Calculations on C11b NbSi2 (I4/mmm) with r2SCAN yield a net magnetic moment of 0.00 μB per formula unit. With r2SCAN+rVV10, we obtain for Rb2TeS4 (C2) a total spin moment per formula unit of 0.00 μB. Calculations on Mn2As3O6Cl (P2/c) with r2SCAN+U+rVV10 yield a magnetic moment per formula unit of 0.00 μB. Calculations on Sr4BeAl7O27B8F (R3) with r2SCAN yield a magnetic moment per formula unit of 0.00 μB. With r2SCAN, we obtain for Cd2Ir (P4/mmm) a total magnetic moment per formula unit of 0.00 μB. With r2SCAN, we obtain for Al4Y2Sr6O15 (C2) a total magnetic moment of 0.00 μB per formula unit. Calculations on RbLiO (Pnma) with HSE06 yield a net magnetic moment of 0.00 μB/formula unit. With r2SCAN, we obtain for Ge2WO5 (Pbcn) a magnetic moment of 0.00 μB per formula unit. With HSE06, we obtain for TlOsBr6 (R-3m) a total magnetic moment of 0.00 μB/formula unit. With HSEsol, we obtain for BaCN2 (R-3m) a magnetic moment of 0.00 μB per formula unit. With r2SCAN, we obtain for SnScKO4 (Pm) a total magnetic moment of 0.00 μB/formula unit. Calculations on CrRb2Br4 (I4/mmm) with HSE06 (remark: other calculations of this phase find no net moment) yield a magnetic moment of 4.00 μB/formula unit. With N12, we obtain for Ga2VO4 (Imma) (remark: other calculations of this phase find no net moment) a total magnetic moment of 2.71 μB/formula unit. With PBEsol, we obtain for ScRu2Co (P4/mmm) (remark: another spin order may be lower) a net magnetic moment of 0.5 μB per formula unit. Calculations on AlCo2Ta (Fm-3m) with LDA yield a magnetic moment of 1.11 μB per formula unit. With LDA (VWN), we obtain for CoNi (Pm-3m) a total spin moment of 2.24 μB/formula unit.